Computed values

Au2Cr (I4/mmm), -1.2% axial strain in the [001] direction; DFT-LDA; uniaxial stress σ (positive in tension) -2.181 GPa